Nd2O3 (P-3m1) was studied in DFT-r2SCAN, where its hole eff. mass (ab plane) equals 2.6 m_0 and its hole eff. mass (c direction) equals 1.2 m_0.
C13H9N2O3ReS (P-1) was studied in r2SCAN+rVV10, where its effective mass of holes in a direction inclined at 17° to [011] equals 25 m_0.
PaNpO6 (No. 139) was studied in DFT-r2SCAN, where its hole eff. mass (ab plane) equals 1.7 m_0 and its hole eff. mass (c direction) equals 0.43 m_0.
Within DFT-r2SCAN, Ba3PuRe2N8 (No. 164) is found to have a hole eff. mass (ab plane) of 3.7 m_0 and a hole eff. mass (c direction) of 4.5 m_0.
Within DFT-r2SCAN, Na2SrPbF6 (No. 146) is found to have a hole eff. mass (ab plane) of 16 m_0 and a hole eff. mass (c direction) of 3.8 m_0.
Within r2SCAN+rVV10, BaLaAlSe4 (No. 11) is found to have an effective hole mass parallel to b of 0.23 m_0, a hole effective mass at 8° from the normal to the bc plane of 2.4 m_0 and a mh at 8° to [001] of 5.1 m_0.
MnGa2MoO8 (No. 65) was studied in r2SCAN+U, where its mh* along a equals 1.4 m_0, its effective hole mass parallel to b equals 2.3 m_0 and its hole eff. mass (c direction) equals 2.7 m_0.
Within r2SCAN+U, RbAcMo2O7 (No. 123) is found to have a hole eff. mass (ab plane) of 1.5 m_0.
Cs3ScPu2Te6 (No. 12) was studied in r2SCAN+rVV10, where its effective hole mass parallel to b equals 0.34 m_0, its m* of holes at 5° from the a-axis equals 0.94 m_0 and its hole effective mass at 5° from the c* axis equals 6.4 m_0.
Within r2SCAN+rVV10, C20H18CoN6O10 (P-1) is found to have a mh* along a of 12 m_0.
Within DFT-r2SCAN, TlBi3O4Br2 (Amm2) is found to have a mh* along a of 1.1 m_0, an effective hole mass parallel to b of 1.7 m_0 and a hole eff. mass (c direction) of 33 m_0.
Within r2SCAN+rVV10, K4SmHo3Se8 (No. 166) is found to have a hole eff. mass (ab plane) of 0.50 m_0 and a hole eff. mass (c direction) of 2.9 m_0.
Li7N2At (No. 160) was studied in DFT-r2SCAN, where its hole eff. mass (ab plane) equals 24 m_0 and its hole eff. mass (c direction) equals 28 m_0.
K2ZnSb(SH)S3 (No. 2) was studied in DFT-r2SCAN, where its effective mass of holes in a direction inclined at 8° to [011] equals 1.5 m_0, its hole effective mass at 6° from the normal to the bc plane equals 3.5 m_0 and its effective mass of holes in a direction inclined at 18° to [01−1] equals 10 m_0.
Within r2SCAN+rVV10, C16H15Br3S2 (P-1) is found to have a hole effective mass at 10° from the c* axis of 1.1 m_0, a m* of holes at 13° from the a-axis of 9.0 m_0 and an effective hole mass at 8 degrees from the direction perpendicular to the a–c plane of 21 m_0.
Within DFT-r2SCAN, Bi2O3 (P21/c) is found to have a hole effective mass at 12° from the normal to the bc plane of 1.6 m_0, a mh at 12° to [001] of 2.8 m_0 and an effective hole mass parallel to b of 2.9 m_0.
Within DFT-r2SCAN, MgGeTeO6 (No. 163) is found to have a hole eff. mass (ab plane) of 15 m_0 and a hole eff. mass (c direction) of 2.4 m_0.
Sr3P2S8 (No. 164) was studied in DFT-r2SCAN, where its hole eff. mass (ab plane) equals 0.51 m_0.
Na3AlV2O8 (No. 164) was studied in DFT-r2SCAN, where its hole eff. mass (ab plane) equals 1.9 m_0 and its hole eff. mass (c direction) equals 12 m_0.
Within DFT-r2SCAN, Sr6N3ClF2 (No. 164) is found to have a hole eff. mass (ab plane) of 6.2 m_0.
La4N2Se2S (No. 12) was studied in DFT-r2SCAN, where its hole effective mass at 2° from the normal to the bc plane equals 0.40 m_0, its mh at 2° to [001] equals 1.1 m_0 and its effective hole mass parallel to b equals 2.4 m_0.
Cs2OsS4 (P21/m) was studied in r2SCAN+rVV10, where its hole effective mass at 10° from the c* axis equals 7.5 m_0, its effective hole mass parallel to b equals 18 m_0 and its m* of holes at 10° from the a-axis equals 22 m_0.
KCuPO4·H2O (P21/c) was studied in DFT-r2SCAN, where its effective hole mass parallel to b equals 12 m_0 and its hole eff. mass (c direction) equals 12 m_0.
LaSe2 (No. 100) was studied in r2SCAN+rVV10, where its hole eff. mass (ab plane) equals 0.19 m_0 and its hole eff. mass (c direction) equals 23 m_0.
Cs4HBr2F (No. 10) was studied in r2SCAN+rVV10, where its effective hole mass parallel to b equals 4.8 m_0, its mh at 10° to [001] equals 5.5 m_0 and its hole effective mass at 10° from the normal to the bc plane equals 7.9 m_0.
Within DFT-r2SCAN, Sc2VO4(AsO4) (No. 119) is found to have a hole eff. mass (ab plane) of 2.9 m_0 and a hole eff. mass (c direction) of 6.5 m_0.
Within r2SCAN+rVV10, C12H18Cd3N12O2S4 (No. 2) is found to have a m* of holes at 25° from the a-axis of 3.1 m_0, an effective mass of holes at 20° to the b-axis of 5.7 m_0 and a hole effective mass at 3° from the c* axis of 32 m_0.
CsRbCuF4 (No. 63) was studied in DFT-r2SCAN, where its hole eff. mass (c direction) equals 1.2 m_0 and its mh* along a equals 1.2 m_0.
Within r2SCAN+rVV10, CsSr2Cl5 (No. 71) is found to have a mh* along a of 5.6 m_0, a hole eff. mass (c direction) of 24 m_0 and an effective hole mass parallel to b of 38 m_0.
Within r2SCAN+rVV10, C13H8F2N4S (No. 15) is found to have a hole eff. mass (c direction) of 2.6 m_0.
BaHfSi3O9 (No. 188) was studied in DFT-r2SCAN, where its hole eff. mass (ab plane) equals 9.0 m_0 and its hole eff. mass (c direction) equals 1.3 m_0.
Within r2SCAN+rVV10, NaHgAuS2 (Pccm) is found to have an effective hole mass parallel to b of 0.37 m_0, a mh* along a of 1.1 m_0 and a hole eff. mass (c direction) of 5.2 m_0.